Computed values

[PET-OMat-S (machine-learned potential)] Cu₂CdTiS₄ in No. 121: cell volume V = 327.8 Å³, number of atoms in the cell = 16
[r2SCAN+D3(BJ)] Sn2SSe3 in P3m1: cell volume V = 305.2 Å³, number of atoms in the cell = 12
[r2SCAN+rVV10] GaSbHBr in P3m1: cell volume V = 107.4 Å³, number of atoms in the cell = 4
[r²SCAN] Mg2Ru5GeB2 in P4/mbm: cell volume V = 254.2 Å³, number of atoms in the cell = 20
[LDA] Rb2KYF6 in Fm-3m: cell volume V (Z = 4) = 749.0 Å³, volume per atom = 18.73 Å³
[PBEsol] Sr7In3O2 in Cmmm: cell volume V (Z = 2) = 665.9 Å³
[PBEsol] HfTiN in Cmmm: cell volume V (12 atoms) = 163.3 Å³
[PBE] Cs₃BiBr₆ in No. 14: cell volume V = 942.2 Å³, number of atoms in the cell = 20
[r²SCAN] NaLiS₂O₇ in No. 1: cell volume V (Z = 1) = 150.8 Å³
[optPBE-vdW] ScCdSn in No. 63: cell volume V = 276.5 Å³, number of formula units Z = 4, volume per atom = 23.04 Å³
[PBEsol] WTiSi4 in Cmme: cell volume V (24 atoms) = 325.9 Å³, volume per atom = 13.58 Å³
[r2SCAN+rVV10] RaHfS₃ in No. 140: cell volume V (Z = 4) = 499.4 Å³